Na3Li2RuO6 in No. 12 was studied in DFT (r2SCAN), where its (ρλ)_max (worst transport axis) equals 76.9 ×10⁻¹⁶ Ω m² and its degree of transport spin polarisation equals 100 %.

9M-BaIrO3(010) surface (terminated by a half layer of O over BaIrO) was studied in DFT (r2SCAN), where its workfunction equals 4.47 eV.

Within DFT (r2SCAN), CaPdAu5 in No. 119 is found to have an unscreened intraband plasma energy of 4.96 eV, a lowest of the three principal unscreened plasma energies of 3.89 eV, a Q_LSP (−ε′/ε″) at 633 nm of 0.50, a solar-weighted absorptance of an optically thick sample of 36 %, a VLT (10 nm film) of 28 % and a bandwidth of hyperbolic dispersion of 0.00 eV.

Within DFT (r2SCAN), Pt2NiAl4(10-10) surface in No. 166 (6.0 Å film) is found to have a workfunction of 4.31 eV.

Ni5Si in No. 65 was studied in the RPA on formation and cohesion (on r2SCAN's orbitals), where its atomisation energy per atom within the random phase approximation (RPA) equals 4.52 eV atom⁻¹ and its formation energy from exact exchange plus RPA correlation (EXX+RPA) equals -0.226 eV atom⁻¹.

Nb8Re in No. 139 (at 12 GPa) was studied in DFT (r2SCAN), where its volume equals 16.6 Å3/atom.

GdMn2O5 in Pbam (at 600 K) was studied in r2SCAN+U, where its 50% quantile of the κL-weighted phonon frequency distribution for a 100 nm grain size equals 78 cm-1 and its 90% quantile of the κL-weighted phonon frequency distribution for a 100 nm grain size equals 294 cm-1.

PbSbF7 in No. 2 was studied in r2SCAN+rVV10, where its phonon free energy at 50 K equals 51 meV/atom, its phonon free energy at 100 K equals 48 meV/atom, its phonon free energy at 200 K equals 32 meV/atom, its phonon free energy at 298 K equals 8 meV/atom, its phonon free energy at 600 K equals -104 meV/atom and its phonon free energy at 1000 K equals -311 meV/atom.

Rb2GdScO4 in P2/c was studied in DFT (r2SCAN), where its net magnetic moment μ equals 0.00 μB/atom.

TmRhGe in Pnma was studied in DFT (r2SCAN), where its volume equals 18.0 Å3/atom.

GdZn3N3 in No. 194 was studied in r2SCAN shifted to the HSE06 gap, where its calculated absorption edge offset above Eg equals 0.03 eV, its optical absorption edge at 10 μm⁻¹ (direct transitions only) equals 3.29 eV, its α at 589 nm (direct transitions only) equals 3.0 per μm and its limiting efficiency of a 0.5-micrometre-thick solar cell based on the direct absorption spectrum equals 25.1 %.

Within r2SCAN+rVV10, Rb2TiBr5Cl in I4mm is found to have a CBM effective mass of 2.60 m_e.

Within DFT (r2SCAN), LuMoN3 in No. 63 (remark: without LO-TO splitting) is found to have a top zone-centre optical mode of 936 cm-1.

Within DFT (r2SCAN), Ta2Ni3Ge in P63/mmc is found to have a Ta 5d PDOS per atom integrated over occupied states of 4.1, a tantalum 5d band centre (filled states only, Fermi level at zero) of -2.56 eV, a Ni 3d PDOS per atom integrated over occupied states of 8.8, a nickel 3d band centre (filled states only, Fermi level at zero) of -2.51 eV, a Ge 4s PDOS per atom integrated over occupied states of 1.3 and a germanium 4s band centre (filled states only, Fermi level at zero) of -10.21 eV.

ordered ScPt2Ga0.5Al0.5 in No. 164 was studied in DFT (r2SCAN), where its elastic tensor component C11 equals 230 GPa, its elastic tensor component C12 equals 157 GPa, its elastic tensor component C13 equals 119 GPa, its elastic tensor component C33 equals 233 GPa, its elastic tensor component C44 equals 50.5 GPa and its elastic tensor component C14 equals 1.7 GPa.

Within DFT-PBEsol, Ba2Ag5LaSe5S in Cm (remark: doubtful) is found to have an average ε∞ of 8.521 and a mean long-wavelength refractive index of 2.919.

A complex of a N-for-O substitution and a N-for-O substitution in monoclinic HfO2 was studied in hybrid DFT (HSE06), where its transition level (+1/−2) above Ev equals 2.61 eV and its transition level (+1/−2) below Ec equals 3.07 eV.

NbPt2Se3Te3 in No. 156 was studied in r2SCAN+D3(BJ), where its lowest zone-center optical phonon frequency (negative if imaginary) equals 22.57 cm-1.

Cs2SrCdCl6 in Fm-3m (-0.8% biaxial strain in the (110) plane) was studied in PET-OMAD-S (machine-learned potential), where its volume equals 31.2 Å3/atom.

Within r2SCAN+rVV10, Ag5GeTe6 in No. 12 is found to have a density of states at the Fermi level with spin-orbit coupling of 0.51 per eV per atom.

Within r2SCAN+rVV10, Sn-119 Mossbauer data on Ba3Sn2O7 in No. 65 is found to have a Sn isomer shift δ (vs. CaSnO3 or SnO2) of 0.12 mm/s, a quadrupole splitting (QS) at the Sn site of -0.50 mm/s, an electric field gradient Vzz at Sn of 5.40 ×10²¹ V/m² and a Sn quadrupolar asymmetry parameter ηQ of 0.85.

A F-site vacancy in burpalite (Na2CaZrSi2O7F2) (site 4e at 0.13 0.61 0.52) was studied in r2SCAN with HSE06 band edges (remark: further charges may be stable), where its 0–0 transition energy for hole capture starting from charge state 0 equals 5.34 eV, its Franck–Condon shift for hole capture at charge 0 equals 1.24 eV, its average vibrational quantum for hole capture by a center of charge 0 equals 53 meV, its lower-bound Huang-Rhys factor for capture of a hole by the defect with charge 0 equals 23.5, its classical hole capture barrier from the configuration coordinate diagram (initial charge 0) equals 3.40 eV and its vertical emission energy for radiative hole capture by the 0 state equals 4.10 eV.

Within PET-OMAD-S (machine-learned potential), Cu3NbSe2Te2 in No. 35 is found to have a G_VRH of 21.94 GPa, an aggregate Young's modulus Y (VRH) of 55.05 GPa, an isotropic Poisson ratio (VRH) of 0.255, an aggregate compressional wave velocity VP of 3.297 km s⁻¹, an isotropic aggregate VS of 1.891 km s⁻¹ and an elastic Debye temperature θD of 218.1 K.

Within DFT (r2SCAN), LaY2Ni in P4/mmm is found to have a La 5d PDOS per atom integrated over occupied states of 2.5, a lanthanum 5d band centre (filled states only, Fermi level at zero) of -0.88 eV, a La 4f PDOS per atom integrated over occupied states of 0.1, a lanthanum 4f band centre (filled states only, Fermi level at zero) of -0.50 eV, an Y 4d PDOS per atom integrated over occupied states of 2.1 and an yttrium 4d band centre (filled states only, Fermi level at zero) of -1.63 eV.

Within DFT-PBEsol, AlSb in No. 194 (+1% biaxial strain in the (0001) plane) is found to have a near-Fermi-level density of states (DOS, window half-width ≈ 0.2 eV) of 0.376 states/eV per atom, a ⟨vF⟩ of 8.189 10⁵ m/s and a ⟨σ∥⟩ (tension positive) of 0.843 GPa.

Ga2S2Te in No. 109 (-0.75% biaxial strain in the (110) plane) was studied in DFT-PBEsol, where its εs equals 9.6.

Within r2SCAN+rVV10, a two-dimensional structure of ordered InSe0.75S0.25 in No. 10 (1 layer) (remark: doubtful) is found to have a surface electron affinity (EA) of 4.31 eV.

Within DFT (r2SCAN), TaNbBeB in No. 38 is found to have a reflectance at a wavelength of 450 nm of 45 %, a reflectance at a wavelength of 550 nm of 49 %, a reflectance at a wavelength of 633 nm of 51 % and a reflectance at a wavelength of 650 nm of 50 %.

LaCuMgSe3 in No. 11 was studied in r2SCAN + spin-orbit coupling, where its spin splitting of the valence band equals 0.00 meV, its k-linear spin-splitting coefficient of the valence band equals 0.00 eV Å, its conduction-band spin splitting equals 0.00 meV and its coefficient α of the linear-in-k spin splitting in the conduction band equals 0.00 eV Å.

LaPtCrO6 in No. 163 was studied in DFT (r2SCAN), where its mean Cr spin magnetic moment including the spin polarization it induces equals 1 μ_B.

Within hybrid DFT (HSE06), Ca2SnVO6 in No. 14 is found to have a largest sphere-integrated V moment magnitude of 0.80 μ_B.

NiPdGaF6 in C2/c (at 300 K) was studied in r2SCAN+U, where its median vg (heat carriers, lowest-κ direction) equals 1.1 km s⁻¹ and its κ-weighted median phonon lifetime for transport along the least conductive direction equals 9.6 ps.